Cu3AsSeS3 [Cm], holes in the valence band by HSE06 + spin-orbit coupling => Seebeck coefficient S at T = 300 K and doping concentration 1e+18 cm⁻³ 485 μV/K, Seebeck coefficient S at T = 300 K and doping concentration 1e+19 cm⁻³ 303 μV/K, Seebeck coefficient S at T = 300 K and doping concentration 1e+20 cm⁻³ 160 μV/K, Seebeck coefficient S at T = 300 K and doping concentration 1e+21 cm⁻³ 55 μV/K
Na3I2Br [Immm] by r2SCAN + spin-orbit coupling => valence-band spin splitting 0.00 meV, k-linear spin-splitting coefficient of the valence band 0.00 eV Å, spin-orbit-induced spin splitting in the conduction band 0.00 meV, coefficient α of the linear-in-k spin splitting in the conduction band 0.00 eV Å
LaFeN3 [C2/m] by DFT (r2SCAN) => number of electrons in occupied 5d states per La atom 1.5, occupied La 5d band centre relative to the VBM -3.34 eV, number of electrons in occupied 4f states per La atom 0.2, occupied La 4f band centre relative to the VBM -2.43 eV, number of electrons in occupied 3d states per Fe atom 6.5, occupied Fe 3d band centre relative to the VBM -2.36 eV
Gd6IrO12 [R-3] by DFT (r2SCAN) => stiffness coefficient c15 1.1 GPa
MnGeO [Cm] by DFT (r2SCAN) => Bader volume averaged over Mn sites 11.4 Å³, Bader volume averaged over Ge sites 21.4 Å³, Bader volume averaged over O sites 13.6 Å³
brannerite-type CdV2O6, O self-interstitial by r2SCAN with HSE06 band edges => number of unpaired electrons per defect of charge +4 0.00, number of unpaired electrons per defect of charge +3 1, number of unpaired electrons per defect of charge +2 0.00, number of unpaired electrons per defect of charge +1 1, number of unpaired electrons per defect of charge 0 0.00, number of unpaired electrons per defect of charge -2 0.00
K3AlH6 [P21/c] by hybrid DFT (HSE06) => calculated band gap 4.0 eV
Tl2CeS3 [C2/m] by hybrid DFT (HSE06) => calculated band gap 1.2 eV